First-principles data

hexagonal strontium magnesium silicide SrMgSi4 [P6/mmm]
functional: r2SCAN
volume of the conventional unit cell: 117.3 Å³
number of atoms in the cell: 6

HfCr2 [Fd-3m]
functional: optB88-vdW
volume of the conventional unit cell (24 atoms): 351.0 Å³

tetragonal gold oxide Au4O3 [I4_1/amd]
functional: r²SCAN+D3(BJ)-ATM
conventional cell volume (Z = 4): 458.1 Å³

orthorhombic Rb3OCl [Pnma]
functional: r²SCAN+rVV10
unit cell volume (Z = 4): 606.6 Å³